According to CAM-B3LYP, Cs2CdZnF6 in Fm-3m has an atomic volume of 16.5 Å^3/atom. According to r2SCAN meta-GGA, Sc2Cu2Si3 in Cmcm has a calculated density of 4.67 g/cm³, a formation energy ΔE_cp relative to the most competing phases of 2 meV atom⁻¹, a cohesive energy of 4.90 eV atom⁻¹ and a density of states at the Fermi level of 0.26 per eV per atom. At the r²SCAN+U level, CrMnLaCaO6 in Pc shows a shortest Mn–O bond length of 1.90 angstrom, a shortest Cr–O bond length of 1.97 angstrom, a shortest Ca–O bond length of 2.37 angstrom and a shortest La–O bond length of 2.41 angstrom. According to HSE06 hybrid DFT, a random alloy of Cd0.357Mg0.643SiAs2 in I-42d has a computed band gap in the presence of spin-orbit coupling of 1.74 eV. According to r²SCAN + SOC, hole transport in laitakarite (Bi4Se3) (remark: The undoped crystal's own electrons and holes change the coefficient by 10 μV/K or more up to 10²⁰ per cm³ at 300 K, up to 10²⁰ at 600 K and up to 10²¹ at 900 K, and the second set's often at heavier doping and lower temperature too. Those values, of which some even have their sign reversed, hang on the overlap, and on giving electrons and holes the same relaxation time. r2SCAN can close a real gap. HSE06 gives these bands no gap) has a highest power factor normalised by the relaxation time at 600 K of 6.4 ×10¹⁰ W/(m K² s) and a highest power factor normalised by the relaxation time at 900 K of 6.2 ×10¹⁰ W/(m K² s). At the r2SCAN meta-GGA level, Ba8Ag2In3 in Cmmm shows a number of electrons in occupied 5p states per In atom of 3.1 and a DOS-weighted average of E − E_F over occupied In 5p states of -0.93 eV. According to r²SCAN+U, low-temperature 2H-MnBaO3 (T/K = 600) has a phonon thermal conductivity along the a axis of 1.3 W/(m·K), a κ_L,b of 1.3 W/(m·K) and a κ_L,c of 16 W/(m·K). According to r²SCAN+DMFT at 600 K with a fixed double counting, paramagnetic, CoLa2Si in R3m has a DMFT gap in the paramagnetic phase of 0.0 eV, a m*/m_band (DMFT) of 1.08, a γ_DMFT per f.u. of 10.6 mJ/(mol K²), a largest equal-time local moment ⟨m_z²⟩^(1/2) from dynamical mean-field theory (DMFT) of 1.39 μB and a largest long-lived local moment of the paramagnet along a single axis from dynamical mean-field theory of 0.11 μB.